Formula & Space group & Case & Functional & Remark & Result \\
\hline
Ba(NO3)Cl & Pnma & - & HSE06 & - & calculated bandgap 4.90 eV \\
ordered Ca2Ge0.5Si0.5 & R-3m & - & r²SCAN & - & calculated minimum direct energy gap 0.80 eV \\
ZnAl10O16 & R3m & (11-20) surface, outermost layer a half-occupied layer of Al4O8, subsurface ZnAl6O8, from the bulk band edges & r²SCAN & - & surface electron affinity (EA) 2.05 eV \\
hexagonal BN & - & Li at an interstitial site, under the most favorable growth conditions for the defect & r2SCAN+rVV10 with HSE06 band edges & further charges may be stable; The perfect crystal gains by a distortion that a defect or a carrier set off in another calculation, so it is probably unstable at 0 K, and these numbers are for the undistorted form & energy of formation for net charge +1 with the electron chemical potential at the VBM -2.40 eV \\
InGa2As3 & Cc & Sn dopant on an In site, under the most favorable growth conditions for the defect & r2SCAN+rVV10 with HSE06 band edges & - & energy of formation for net charge +1 with the electron chemical potential at the VBM -0.46 eV; energy of formation for net charge 0 with the electron chemical potential at the VBM 0.54 eV \\
Si3N4 (10-10) (P31c) on Zn2PN3 (100) (Cmc2_1) & - & - & r2SCAN+rVV10 & - & interface separation energy 2.81 J/m2; shortest interfacial contact distance 1.66 Å; dipole-induced potential shift at the interface 0.572 eV \\
RuAl2 & Fddd & -2% biaxial strain in the (001) plane & HSE06 & - & average volume per atom 13.2 Å³/atom \\
CaLaIr & Pnma & - & r²SCAN & - & unsigned quadrupole coupling constant (QCC) of La 31.4 MHz; highest nuclear quadrupole resonance frequency of lanthanum 6.16 MHz \\